Computed values

| Formula | Space group | Functional | Result |
|---|---|---|---|
| BaMgGeO4 | P6_3 | DFT (r2SCAN) | cell volume 669.5 Å³; number of atoms in the cell 42 |
| ordered Cs0.5Rb0.5Cl0.75Br0.25 | P4mm | PBE+D4 | cell volume (8 atoms) 282.0 Å³ |